DFT results

Calculations on the Fd-3m YPt2(100)/Fm-3m K2O(111) interface with r2SCAN+rVV10 yield a minimum atom–atom distance between film and substrate of 2.08 Å and an interface dipole of 3.01 eV.

With r2SCAN+rVV10, we obtain for Fm-3m CoSi2(110) on P-43m Cu3TaS4(110) a minimum atom–atom distance between film and substrate of 2.27 Å and an interface dipole of 0.80 eV.

With r2SCAN+rVV10, we obtain for the Pm-3m ScPt3(100)/C2/m As2Te3(100) interface a minimum atom–atom distance between film and substrate of 2.36 Å and an interface dipole of 0.565 eV.

Calculations on the I41/amd Sn(110)/I4/mcm KInTe2(110) interface, lattice match 2 with r2SCAN+rVV10 yield a minimum atom–atom distance between film and substrate of 3.43 Å and an interface dipole of 1.40 eV.

With r2SCAN+rVV10, we obtain for the Cmcm CrB(021)/I41/amd HfSiO4(110) interface a minimum atom–atom distance between film and substrate of 1.99 Å and an interface dipole of -0.01 eV.

Calculations on I4/mcm Fe2B(101) on Fm-3m NaBr(100) with r2SCAN+rVV10 yield a minimum atom–atom distance between film and substrate of 2.61 Å and an interface dipole of 1.02 eV.

Calculations on the P63/mmc NiAs(10-10)/Ia-3 In2O3(110) interface with r2SCAN+rVV10 yield a minimum atom–atom distance between film and substrate of 1.84 Å and an interface dipole of 0.99 eV.

With r2SCAN+rVV10, we obtain for the Pm-3m RuAl(100)/I41/a SrAu2O4(101) interface a minimum atom–atom distance between film and substrate of 1.72 Å and an interface dipole of -1.17 eV.

With r2SCAN+rVV10, we obtain for the P-62m TaN(11-20)/Fddd SrN6(001) interface a minimum atom–atom distance between film and substrate of 2.50 Å.

Calculations on the P-3m1 Co2AlSi2(11-20)/P42/mnm MgF2(110) interface with r2SCAN+rVV10 yield a minimum atom–atom distance between film and substrate of 1.86 Å and an interface dipole of 0.71 eV.

With r2SCAN+rVV10, we obtain for the Fm-3m CoSi2(111)/R-3m MgAl2Se4(0001) interface a minimum atom–atom distance between film and substrate of 3.48 Å and an interface dipole of 0.703 eV.

With r2SCAN+rVV10, we obtain for the Fddd TiGe2(111)/R-3m TlBiS2(10-14) interface a minimum atom–atom distance between film and substrate of 2.40 Å.

With r2SCAN+rVV10, we obtain for the P-62m Pt2Ge(10-11)/P63mc AlN(10-10) interface a minimum atom–atom distance between film and substrate of 1.91 Å and an interface dipole of 0.844 eV.

With r2SCAN+rVV10, we obtain for the R-3m Bi(01-12)/C2/c GdNbO4(110) interface a minimum atom–atom distance between film and substrate of 2.64 Å and an interface dipole of 0.63 eV.

With r2SCAN+rVV10, we obtain for the P4/nmm PaAs2(001)/P4/nmm LaOCl(001) interface a minimum atom–atom distance between film and substrate of 2.87 Å and an interface dipole of 0.17 eV.

Calculations on the P63/mmc Pm(0001)/F-43m AlP(110) interface with r2SCAN+rVV10 yield a minimum atom–atom distance between film and substrate of 2.84 Å and an interface dipole of -1.29 eV.

With r2SCAN+rVV10, we obtain for Pm-3m RbCaF3(110) on Pn-3m Cu2O(110) a minimum atom–atom distance between film and substrate of 1.84 Å.

Calculations on the P3121 AlPO4(10-10)/R-3c Fe2O3(01-12) interface, lattice match 2 with r2SCAN+rVV10 yield a minimum atom–atom distance between film and substrate of 1.75 Å.

Calculations on Cmcm ZrSi2(021) on Fd-3m MgAl2O4(110) with r2SCAN+rVV10 yield a minimum atom–atom distance between film and substrate of 2.21 Å and an interface dipole of 0.69 eV.

Calculations on the R-3m PtCoO2(01-12)/Fm-3m HfO2(110) interface with r2SCAN+rVV10 yield a minimum atom–atom distance between film and substrate of 1.83 Å and an interface dipole of 1.00 eV.

Calculations on the Fm-3m NbN(100)/I-42d CuAlSe2(110) interface with r2SCAN+rVV10 yield a minimum atom–atom distance between film and substrate of 1.87 Å and an interface dipole of -1.67 eV.

Calculations on Fm-3m TaN(100) on P21 HfZrO4(001) [ferroelectric hafnia (100)] with r2SCAN+rVV10 yield a minimum atom–atom distance between film and substrate of 2.06 Å and an interface dipole of -1.04 eV.

Calculations on the P4/mmm MnAl(001)/Pa-3 RuTe2(100) interface with r2SCAN+rVV10 yield a minimum atom–atom distance between film and substrate of 2.57 Å and an interface dipole of -0.77 eV.

Calculations on the R-3m PtCoO2(01-12)/R3m RbIO3(11-20) interface with r2SCAN+rVV10 yield a minimum atom–atom distance between film and substrate of 1.89 Å and an interface dipole of 1.27 eV.